Computed values

## In2Tl2RbCs3Te4 [Pm]
DFT-LDA results
unit cell volume: 488.4 Å³
number of formula units Z: 1
volume per atom: 40.70 Å³

## Si2GeSn [R3m]
CHGNet 0.3.0 (machine-learned potential) results
remark: doubtful: it relaxed to a cell whose proportions differ from the given one's by over 8%
conventional cell volume (hexagonal axes): 294.3 Å³
number of formula units Z: 3

## CaBi2 intermetallic [Cmcm]
DFT (PBEsol) results
unit cell volume: 357.8 Å³
number of atoms in the cell: 12

## strontium magnesium manganese nitride SrMg2MnN4 [Pmn21]
r2SCAN meta-GGA results
volume of the unit cell: 216.8 Å³
number of formula units Z: 2

## IrRhZnAl [F-43m]
r2SCAN meta-GGA results
unit cell volume (16 atoms): 213.3 Å³

## Cs2Zn3TeS3 [Cc]
r²SCAN+rVV10 results
unit-cell volume (36 atoms): 986.4 Å³

## Hf2GeTe2 [P-3c1]
r²SCAN+rVV10 results
unit cell volume: 1862 Å³
number of formula units Z: 14
volume per atom: 26.60 Å³

## A15 IrNb3
r²SCAN+SOC results
unit cell volume: 136.6 Å³
number of formula units Z: 2
volume per atom: 17.07 Å³

## open-framework Si (Si24) [Cmcm]
PBE+D2 results
volume of the conventional unit cell: 514.2 Å³
number of atoms in the cell: 24

## Ni2GeSi [Pmc21]
r2SCAN meta-GGA results
unit cell volume: 100.8 Å³
number of atoms in the cell: 8

## thallium silver hydride Tl3AgH4 [Imm2]
r2SCAN meta-GGA results
volume of the conventional unit cell (Z = 2): 285.1 Å³

## ZnMg2SSe2 [Imm2]
DFT (PBEsol) results
volume of the unit cell (12 atoms): 283.4 Å³